Mg2Al (space group Cmcm) / RPA@r2SCAN / energy relative to the C2/c structure: -0.240 meV/atom